First-principles data

| Formula | Space group | Theory | Result |
|---|---|---|---|
| LaYIr2Ga4 | Amm2, No. 38 | DFT (r2SCAN) | N(E_F) with SOC 0.60 per eV per atom |
| La2PdSn2 | C2/m, No. 12 | DFT (r2SCAN) | N(E_F) with SOC 0.54 per eV per atom |
| La6SnGe2 | Immm | DFT (r2SCAN) | N(E_F) with SOC 0.74 per eV per atom |
| EuAu2AlSi | P4/nmm | DFT (r2SCAN) | N(E_F) with SOC 0.67 per eV per atom |
| La3PtAu2 | Immm | DFT (r2SCAN) | N(E_F) with SOC 0.61 per eV per atom |
| Zr5BBi3 | P63/mcm, No. 193 | DFT (r2SCAN) | N(E_F) with SOC 0.33 per eV per atom |
| Rh3SnB | P4/mbm, No. 127 | DFT (r2SCAN) | N(E_F) with SOC 0.18 per eV per atom |
| PdPt2Cu2 | Cmmm, No. 65 | DFT (r2SCAN) | N(E_F) with SOC 0.81 per eV per atom |
| GeNb4Te4 | Pbam | r²SCAN+rVV10 | N(E_F) with SOC 0.13 per eV per atom |
| Au8Al3 | R-3c, No. 167 | DFT (r2SCAN) | N(E_F) with SOC 0.17 per eV per atom |
| Sb4As3Se | Pm | r²SCAN+rVV10 | N(E_F) with SOC 0.35 per eV per atom |
| Li3Pu3TaS8 | R-3m, No. 166 | DFT (r2SCAN) | N(E_F) with SOC 0.35 per eV per atom |
| Mg5Au2Bi2 | Cmce, No. 64 | DFT (r2SCAN) | N(E_F) with SOC 0.33 per eV per atom |
| NbNiAu | P-6m2, No. 187 | DFT (r2SCAN) | N(E_F) with SOC 0.74 per eV per atom |
| BaMg2Au2 | I4/mmm | DFT (r2SCAN) | N(E_F) with SOC 0.43 per eV per atom |
| WPt9Al2 | P4/mmm, No. 123 | DFT (r2SCAN) | N(E_F) with SOC 0.46 per eV per atom; cohesive energy E_c including the spin-orbit interaction 5.63 eV/atom |